[DFT (PBEsol)] gallium aluminum indium nitride Ga4AlInN6 (space group No. 65), +0.8% uniaxial strain along [001]: V/N = 9.9 A^3/atom
[DFT (PBEsol)] BaAlCuS3 (space group Cmcm): V/N = 19.6 A^3/atom
[r2SCAN+rVV10] hafnium palladium selenide HfPd2Se6 (space group No. 12): V/N = 23.2 A^3/atom
[r2SCAN meta-GGA] europium plutonium nitride EuPuN2 (space group No. 166): V/N = 15.8 A^3/atom